Crystal	Symmetry	Functional	Result
Hf1 Pd2 Pt1	No. 123	MACE-MPA-0 (machine-learned potential)	unit cell volume (4 atoms) 64.81 Å³; volume per atom 16.20 Å³
Fe1 Zn3	No. 221	r2SCAN	unit cell volume 52.04 Å³; number of formula units Z 1
Sr2FeO3I	Cm	r²SCAN+U	volume of the conventional unit cell 597.5 Å³; number of atoms in the cell 28
Mo8 Nb1 W2	No. 12	r2SCAN	cell volume V (Z = 2) 349.1 Å³; volume per atom 15.87 Å³
Au5 Cu4 Ge1	No. 123	r2SCAN	cell volume V (Z = 1) 152.8 Å³
CaYLi2Pb2	C2/m	PBEsol	unit cell volume 291.6 Å³; number of atoms in the cell 12
Fe4 Mg1 Ni1 O8	No. 160	PET-OMat-S (machine-learned potential)	unit cell volume (hexagonal axes) 463.9 Å³; number of atoms in the cell 42
Cd2 S1 Se2 Zn1	No. 36	PBEsol	cell volume (Z = 4) 597.6 Å³
MgCl2·H2O	Pnma	r²SCAN+rVV10	cell volume 358.1 Å³; number of atoms in the cell 24
Hf1 Te1 Ti2	No. 62	r2SCAN	conventional cell volume (16 atoms) 314.2 Å³
Eu2ScSbO6	C2/m	r2SCAN	unit cell volume 259.8 Å³; number of formula units Z 2
Am2 O2 Pb1	No. 139	r2SCAN	unit cell volume 216.6 Å³; number of atoms in the cell 10
C3 Pt2 Si3 Sn2	No. 156	rVV10	volume of the unit cell 154.9 Å³; number of formula units Z 1
Cs6 Hg1 S4	No. 186	r²SCAN+rVV10	volume of the unit cell (22 atoms) 825.0 Å³; volume per atom 37.50 Å³
CaLaMg4Cu4	P-1	PBEsol	cell volume V (Z = 1) 209.7 Å³
HgMoNSb	P3m1	PBE	unit cell volume 117.6 Å³; number of formula units Z 1
As2 Ga3 P1	No. 156	WC	volume of the conventional unit cell (Z = 1) 133.1 Å³
Ca1 O6 Sc2 Zr1	No. 146	PBEsol	volume of the conventional unit cell (hexagonal axes) 369.6 Å³; number of atoms in the cell 30; volume per atom 12.32 Å³
Cs1 Na2 O6 Rb1 Ti2	No. 38	HSE06	unit cell volume (24 atoms) 371.4 Å³
InAl3B2P6	P3m1	PET-OMat-S (machine-learned potential)	unit cell volume 221.7 Å³; number of atoms in the cell 12
Ru3 Si2 Zn1	No. 123	PBEsol	unit cell volume 75.78 Å³; number of atoms in the cell 6
alpha-Pt2Si	-	HSE06	cell volume (Z = 2) 91.93 Å³; volume per atom 15.32 Å³
Ag1 As1 Ba1	No. 194	r2SCAN	unit cell volume (6 atoms) 166.8 Å³
Al2 As3 Ga2 P1	No. 38	PBEsol	unit cell volume (16 atoms) 353.9 Å³